Calculations on TiRu3O8 [Immm] with r2SCAN, for the best-conducting or the mean polarisation (remark: above a zero of ε1 at 1.29 eV that is too damped to count) yield a lowest plasmon energy for the most conductive or the average polarisation of 10.54 eV.
Calculations on AlZr$_4$N$_3$ [P6$_3$/mmc] with r2SCAN, for the best-conducting or the mean polarisation (remark: above a zero of ε1 at 0.35 eV that is too damped to count) yield a lowest plasmon energy for the most conductive or the average polarisation of 15.16 eV.
Calculations on Ta3Si2 [P4/mbm] with r2SCAN, for the best-conducting or the mean polarisation (remark: above a zero of ε1 at 1.38 eV that is too damped to count) yield a lowest plasmon energy for the most conductive or the average polarisation of 21.12 eV.
With r2SCAN+rVV10, for the best-conducting or the mean polarisation, we obtain for BaMgSnBi [I4/mmm] (remark: above a zero of ε1 at 1.66 eV that is too damped to count) a lowest plasmon energy for the most conductive or the average polarisation of 10.98 eV.
With PBEsol, for the best-conducting or the mean polarisation, we obtain for Zr$_5$Sn$_3$ [P6$_3$/mcm] (wavelength: 1550, thickness: 10) (remark: above a zero of ε1 at 0.96 eV that is too damped to count) a lowest plasmon energy for the most conductive or the average polarisation of 15.68 eV.
Calculations on NaHg [Pm$\bar{3}$m] with r2SCAN+rVV10, for the best-conducting or the mean polarisation yield a lowest plasmon energy for the most conductive or the average polarisation of 2.68 eV.
With r2SCAN, for the best-conducting or the mean polarisation, we obtain for TaNi$_6$In [P4/mmm] (remark: above a zero of ε1 at 0.30 eV that is too damped to count) a lowest plasmon energy for the most conductive or the average polarisation of 14.91 eV.
With r2SCAN+D4, for the best-conducting or the mean polarisation, we obtain for La$_3$Pt$_4$ [R$\bar{3}$] (remark: above a zero of ε1 at 1.08 eV that is too damped to count) a lowest plasmon energy for the most conductive or the average polarisation of 12.10 eV.